orthorhombic La2TiS5 [Pnma, No. 62] was studied in r2SCAN meta-GGA, where its molar heat capacity at constant volume at 50 K equals 42.4 J/(mol K), its molar heat capacity at constant volume at 100 K equals 108.0 J/(mol K), its molar heat capacity at constant volume at 200 K equals 165.6 J/(mol K), its molar heat capacity at constant volume at 298 K equals 183.2 J/(mol K), its molar heat capacity at constant volume at 600 K equals 195.2 J/(mol K) and its molar heat capacity at constant volume at 1000 K equals 197.6 J/(mol K).
La2CuIn2 [C2/m] was studied in r2SCAN meta-GGA, where its hull distance equals 47 meV per atom, its cohesive energy equals 3.80 eV/atom, its DOS at the Fermi level equals 0.87 per eV per atom, its γ_band equals 10.25 mJ/(mol K²) and its crystal density equals 6.86 g/cm³.
Within r2SCAN meta-GGA, orthorhombic Co5Ni [Cmmm, No. 65] is found to have a hull distance of 20 meV per atom, a cohesive energy of 4.71 eV/atom, a DOS at the Fermi level of 0.83 per eV per atom, a γ_band of 11.70 mJ/(mol K²) and a crystal density of 9.09 g/cm³.
tetragonal CaGaAl [P4/nmm, No. 129] was studied in r2SCAN meta-GGA, where its hull distance equals 7 meV per atom, its cohesive energy equals 3.31 eV/atom, its DOS at the Fermi level equals 0.26 per eV per atom, its γ_band equals 1.86 mJ/(mol K²) and its crystal density equals 3.43 g/cm³.